Simulation summary

According to DFT (r2SCAN), CsGdZnTe3 (space group Cmcm) has a conventional cell volume of 897.6 Å³ and a number of atoms in the cell of 24.

At the DFT (r2SCAN) level, Ba3GaN3 (space group P63/m) shows a conventional cell volume (14 atoms) of 320.5 Å³.

At the r²SCAN+U level, NaGaCr2O4 (space group P-3m1) shows a conventional cell volume of 85.84 Å³ and a number of atoms in the cell of 8.

At the DFT (PBEsol) level, GaSbSSe3 (space group P1) shows a conventional cell volume of 162.9 Å³ and a number of atoms in the cell of 6.

At the DFT (r2SCAN) level, CoRh2Sn3 (space group Amm2) shows a conventional cell volume of 222.8 Å³, a number of atoms in the cell of 12 and a volume per atom of 18.57 Å³.

According to PET-OMat-S (machine-learned potential), YSc2InN4 (space group I-4m2) has a conventional cell volume of 204.2 Å³, a number of formula units Z of 2 and a volume per atom of 12.76 Å³.

At the hybrid DFT (HSE06) level, CdHg2ZnS4 (space group C2) shows a conventional cell volume of 387.8 Å³, a number of formula units Z of 2 and a volume per atom of 24.24 Å³.

At the r²SCAN+rVV10 level, CsKI2F4 (space group C2/c) shows a conventional cell volume of 810.2 Å³ and a number of atoms in the cell of 32.

According to MACE-MPA-0 (machine-learned potential), DyTi2InGa3 (space group Fmm2) has a conventional cell volume of 522.3 Å³, a number of formula units Z of 4 and a volume per atom of 18.65 Å³.

According to DFT (PBEsol), HfWO5 (space group Pmn21) has a conventional cell volume of 197.7 Å³ and a number of atoms in the cell of 14.

According to DFT (PBEsol), InGaAl2Sb4 (space group P-4m2) has a conventional cell volume (8 atoms) of 243.0 Å³.

According to PBEsol0, TlGaSe2 (thallium gallium diselenide) (space group I4/mcm) has a conventional cell volume of 405.0 Å³ and a number of formula units Z of 4.